First-principles data

[HSE06 hybrid DFT] Y2CuTe in R3m, with the lattice vectors of Y2PdTe: theoretical energy gap = 0.00 eV
[HSE06 hybrid DFT] Cs2LiCaCl5 in Cmc2_1: theoretical energy gap = 6.45 eV
[SCAN] Au2Pb in Fm-3m: theoretical energy gap = 0.00 eV; vs measured: Au2Pb (Fd-3m): band gap = 0 eV (a metal, no gap)
[r2SCAN meta-GGA] MgV6O15 in Cm: theoretical energy gap = 0.00 eV
[GW (G₀W₀@r²SCAN)] selenium disulfide in P1: theoretical energy gap = 2.92 eV
[r2SCAN meta-GGA] Ca3AgZn8 in R3m: theoretical energy gap = 0.00 eV
[GGA-PBEsol] Hf4Pd5In in P4/mmm: theoretical energy gap = 0.00 eV
[r2SCAN meta-GGA] Pb2SnTi3O9 in P4/mmm: theoretical energy gap = 1.60 eV
[r2SCAN meta-GGA] AuZn in P2_13: theoretical energy gap = 0.00 eV; vs measured: AuZn (CsCl type, Pm-3m): band gap = 0 eV (a metal, no gap)
[HSE06 hybrid DFT] Ge3As4 in Fd-3m: theoretical energy gap = 0.00 eV
[r2SCAN meta-GGA] Hg2Zn3S2Te3 in Imm2, +1% strain applied along the [100] axis: theoretical energy gap = 0.33 eV
[DFT-LDA] Si5CGe4 in I-4m2, +2.4% shear, axes [110] and [001]: theoretical energy gap = 0.00 eV
[HSE06 hybrid DFT] La2PtAs2 in P6_3/mmc: theoretical energy gap = 0.00 eV
[HSE06 hybrid DFT] C13H18O2 in P-1: theoretical energy gap = 5.78 eV
[SCAN] RaAg2SiS4 in I222: theoretical energy gap = 1.37 eV
[HSE06 hybrid DFT] SrDyIO6 in P-31c (remark: 4f levels left out): theoretical energy gap = 4.53 eV